Simulation summary

Calculations on a film of hexagonal V2AlC(0001) on rutile RuO2(101) with r²SCAN+rVV10 yield an ideal work of separation (W_sep) of 4.98 J/m^2, a shortest interfacial contact distance of 1.75 angstrom and a contact potential difference V_CPD of -0.54 eV.

Calculations on oxygen substituting for iodine in ReI3 in P2_1/m (site 2e at 0.46 0.25 0.56, in equilibrium with the phases into which the crystal would decompose) with r²SCAN+rVV10 with HSE06 band edges yield a defect formation energy E^f for a mid-gap Fermi level of 1.37 eV.

Calculations on RhCo6 in C2/m with PBEsol+DMFT yield a largest long-lived d-shell local moment in the paramagnetic state of 0.857 μB, a maximum instantaneous local moment of a d shell of 1.666 μB and a quasiparticle mass enhancement of 2.361.

Calculations on K2PtTeSe in Imm2 with r²SCAN with spin–orbit coupling yield a valence-band spin-splitting energy of 7 meV, a valence-band spin-splitting strength αv of 0.07 eV Å and a spin splitting of the conduction band of 67 meV.

Calculations on Sc2MoIr5B2 in P4/mbm with DFT (r2SCAN) yield a Fermi-level DOS projected onto Sc 3d orbitals (per eV per Sc atom) of 0.16, a Fermi-level DOS projected onto Mo 4d orbitals (per eV per Mo atom) of 1.32, a Fermi-level DOS projected onto Ir 5d orbitals (per eV per Ir atom) of 0.44 and a Fermi-level DOS projected onto B 2p orbitals (per eV per B atom) of 0.15.

With DFT (r2SCAN), we obtain for La8Cu2Al in C2/m a Fermi-level DOS projected onto La 5d orbitals (per eV per La atom) of 0.75, a Fermi-level DOS projected onto La 4f orbitals (per eV per La atom) of 0.091, a Fermi-level DOS projected onto Cu 3d orbitals (per eV per Cu atom) of 0.077 and a Fermi-level DOS projected onto Al 3p orbitals (per eV per Al atom) of 0.31.

With HSE06 with spin–orbit coupling, we obtain for electrons in the conduction band of orthorhombic LaBO3 an absolute Seebeck coefficient S(T = 300 K) at doping level N = 1e+18 cm⁻³ of -702 μV/K, an absolute Seebeck coefficient S(T = 300 K) at doping level N = 1e+19 cm⁻³ of -504 μV/K, an absolute Seebeck coefficient S(T = 300 K) at doping level N = 1e+20 cm⁻³ of -307 μV/K and an absolute Seebeck coefficient S(T = 300 K) at doping level N = 1e+21 cm⁻³ of -123 μV/K.

Calculations on ordered ZnGePSb0.5As0.5 in P1 (+0.8% biaxial strain in the (001) plane) with hybrid DFT (HSE06) yield a lowest Γ-point phonon frequency excluding acoustic modes (imaginary reported as negative) of 76.34 cm^-1.

Calculations on Rb4CuSi2O7 in P-1 with r²SCAN shifted to the HSE06 gap yield a n(589 nm) at 35° from c of 1.55, a refractive index at 589 nm in a direction 24° from the a axis of 1.57 and a refractive index for 589 nm light polarised at an angle of 49° to the b-axis of 1.64.

Calculations on Ni dopant on the interfacial Mo site of the MoSi2(110)/Si(001) contact (1.12×10¹⁴ per cm²) with DFT (r2SCAN) (remark: another sort of site lies lower; an idealized interface; this method failed its lab check) yield a bulk-to-interface segregation energy ΔE_seg (MoSi2 bulk reference) of -1.21 eV and a change in the conduction-band Schottky barrier with dopant segregation (doped − undoped) of 0.08 eV.

With r²SCAN with HSE06 band edges, we obtain for ordered Cd0.25Zn0.75S in P-43m a p-type pinning level above the valence band edge of -0.16 eV and an n-type Fermi-level limit below the conduction band edge of -0.09 eV.

Calculations on ordered Cs0.5Li0.5I in P4/nmm with r²SCAN+rVV10 yield an average electron effective mass of 0.34 m0.